Calculated properties

Hg2Cd2S3Te [R3m]; revTPSS; calculated bandgap: 0.00 eV
trigonal Pb2SnP2Se6 [P3]; PBEsol; calculated bandgap: 0.28 eV